Calculated properties

TiRh2Cu in Pmmn, #59
functional: r2SCAN meta-GGA
permittivity at 633 nm (ε1): 11
permittivity at 633 nm (ε2): 23

Sc4PTe3 in Cmmm
functional: r2SCAN meta-GGA
permittivity at 633 nm (ε1): 4.4
permittivity at 633 nm (ε2): 7.5